Simulation summary

Compound, Space group, System, Method, Result, experimental value
intermetallic Pd₂NbAl, Fm3̄m, -, r2SCAN meta-GGA, density 8.80 g/cm3; decomposition energy ΔE_d (compound minus competing phases) 146 meV per atom; E_coh per atom 5.04 eV/atom; electronic density of states at the Fermi level N(E_F) 0.55 per eV per atom, -
SrHf15O31, P1, -, r2SCAN meta-GGA, density 9.59 g/cm3; decomposition energy ΔE_d (compound minus competing phases) 69 meV per atom; E_coh per atom 7.66 eV/atom, -
iridium cobalt antimonide Ir₂CoSb, I4/mmm, -, r2SCAN meta-GGA, density 15.82 g/cm3; decomposition energy ΔE_d (compound minus competing phases) 201 meV per atom; E_coh per atom 5.34 eV/atom; electronic density of states at the Fermi level N(E_F) 0.27 per eV per atom, -
strontium iron gold sulfide Sr₂FeAuS₄, Pmm2, -, r2SCAN meta-GGA, density 4.48 g/cm3; decomposition energy ΔE_d (compound minus competing phases) 49 meV per atom; E_coh per atom 4.32 eV/atom, -
amorphous Ge23Te42.4Se34.6, -, -, a learned potential, density 4.752 g/cm3; number density of atoms 29.169 atoms/nm³; average coordination number Z 2.524, -
BeO, Fm-3m, -, DFT (PBEsol), density 3.504 g/cm3; mean nearest-neighbor separation 1.810 angstrom; lattice constant a 3.619 angstrom; average distance from the Be site to its 6 nearest neighbors 1.810 angstrom, BeO (P63mc): density = 3.02 g/cm³ (theoretical density)
OsSi2, Cmce, -, r2SCAN meta-GGA, density 9.66 g/cm3; decomposition energy ΔE_d (compound minus competing phases) -105 meV per atom; E_coh per atom 6.27 eV/atom, "density = 9.66 g/cm³ (orthorhombic, X-ray density, X-ray diffraction)"
TaAsO, P21/c, -, r2SCAN meta-GGA, density 9.740 g/cm3; mean nearest-neighbor separation 2.196 angstrom; lattice constant a 6.015 angstrom; b 5.707 angstrom; cell parameter along the c axis 5.473 angstrom; angle β between the conventional lattice vectors a and c 99.32 degrees, -
CaLaZnSbO₆, Cm, -, DFT (PBEsol), density 6.202 g/cm3; mean nearest-neighbor separation 2.065 angstrom; lattice constant a 9.719 angstrom; b 5.562 angstrom; cell parameter along the c axis 5.594 angstrom; angle β between the conventional lattice vectors a and c 125.1 degrees, -
ruthenium indium hydride Ru₈In₂₄H, Immm, no spin, r2SCAN meta-GGA, density 8.25 g/cm3; E_coh per atom 3.55 eV/atom; electronic density of states at the Fermi level N(E_F) 0.257 per eV per atom, -
GaN (gallium mononitride), P4₂/mnm, -, r2SCAN meta-GGA, density 5.845 g/cm3; mean nearest-neighbor separation 1.916 angstrom; lattice constant a 5.468 angstrom; cell parameter along the c axis 3.183 angstrom; minimum pair distance r_min around Ga sites 1.916 angstrom, "GaN (wurtzite, P63mc): density = 6.1 g/cm³ (300 K)"
hafnium molybdenum oxide HfMo₃O₆, P1̄, -, r2SCAN meta-GGA, density 7.98 g/cm3; decomposition energy ΔE_d (compound minus competing phases) 50 meV per atom; E_coh per atom 6.39 eV/atom; electronic density of states at the Fermi level N(E_F) 0.12 per eV per atom, -